First-principles data

With r2SCAN+rVV10, we obtain for La2BaSe4 in Pnma a cell volume per atom of 30.9 Å3/atom.
With r2SCAN, we obtain for ZnNiGe in I4/mmm a Ge 4p orbital occupancy per atom of 3.0 and an E_F-referenced center of mass of the occupied Ge 4p partial DOS of -4.05 eV.
Calculations on CuAl2Cr3Se8 in R3m with r2SCAN and PBEsol+U (remark: signs depend on the cell's orientation) yield a piezoelectric tensor component e15 of 0.05 C m⁻², a piezoelectric tensor component e22 of 0.04 C m⁻², a piezoelectric tensor component e31 of 0.07 C m⁻² and a piezoelectric tensor component e33 of -0.10 C m⁻².
Calculations on Mg3AgCl8 in C2/m with r2SCAN+rVV10 shifted to the HSE06 gap yield a calculated absorption threshold measured from the band-gap energy of 0.06 eV, a direct optical absorption onset E_onset at 10 μm⁻¹ of 1.53 eV, an α_dir(589 nm) of 6.4 per μm and an ideal PCE at 0.5 μm absorber thickness (direct transitions only) of 29.6 %.
With r2SCAN+rVV10, we obtain for Ba3As in R-3m a density ρ of 3.61 g/cm3.
With r2SCAN+rVV10, we obtain for IrNiCa2 in R3m a DOS at the Fermi level (SOC included) of 0.94 per eV per atom and a cohesive energy per atom with spin-orbit coupling (SOC) of 4.24 eV per atom.
Calculations on the (0 0 1) facet of pavonite (Bi3AgS5) (terminated by a half-occupied layer of Ag, with S beneath) with r2SCAN yield a specific surface energy of 0.35 J m⁻².
With r2SCAN, we obtain for MgRh2In2 in Imma a bare Drude plasma energy of 4.58 eV, a smallest principal value of unscreened ħω_p of 3.97 eV, a lowest plasmon excitation energy of 12.35 eV, a LSPR quality factor −ε′/ε″ (λ = 633 nm) of 0.39, a solar absorptivity of the opaque material of 45 % and a luminous transmittance of a 10 nm thick film of 42 %.
Calculations on melt-quenched amorphous Ge–Sb–Se (12 at.% Ge, 34 at.% Sb and 54 at.% Se) with r2SCAN+rVV10 (remark: a learned potential made the glass) yield a density ρ of 5.088 g/cm3, an E-modulus of 20.685 GPa, a CN_avg of 2.703, a mean bond distance of 2.607 Å and an energy of formation from the elements of -0.148 eV per atom.
With HSE06, we obtain for double perovskite Ba2YSbO6 in Fm-3m a high-frequency dielectric constant of 3.80, a n of 1.95, a birefringence Δn of 0.000, a sub-bandgap reflectance of 0.104 and an electronic polarizability volume of 17.3 Å³ per formula unit.
Calculations on SnCaN2 in Pna21 with r2SCAN yield a shear elastic modulus of 37 GPa and an E-modulus of 99 GPa.
With r2SCAN, we obtain for Rb5Cl4I in I4/mmm a harmonic average of the effective mass of holes over crystal directions of 1.113 mₑ.
Calculations on Bi4Ni3Mn2 in P42/m with r2SCAN yield a net magnetization of 0.95 μB/atom.
With GFN1-xTB (tight binding), we obtain for Sn2GeSi5 in Cmm2 (remark: without LO-TO splitting) a maximum zone-center phonon frequency (no LO-TO splitting) of 467 cm⁻¹.
Calculations on CoZn3N in P4/mmm (+1% uniaxial strain along [001]) with SevenNet-0 (machine-learned potential) yield a softest optical mode frequency at q = 0 (negative if unstable) of -48.66 cm⁻¹.
Calculations on Au2HPS4 in P1 (+1% biaxial strain in the (001) plane) with HSE06 yield a calculated direct band gap of 3.224 eV.